{"formula": "Ge2Mn2Yb", "sg": "I4/mmm", "xc": "PBEsol+SOC", "remark": "not the ground state; 4f moments left out", "net magnetic moment per formula unit [μB]": 3.96}
{"formula": "MnPd3Pt2", "sg": "C2", "xc": "r²SCAN", "remark": "not the ground state", "net magnetic moment per formula unit [μB]": 5.44}